## tetragonal VCu2Zn [No. 123]
DFT-r2SCAN results
largest atomic moment: 1.50 μB
magnetisation: 0.00 T
size of the spin polarisation at Fermi level: 0.00 %
lead of parallel spins over the best other order: -144 meV per magnetic atom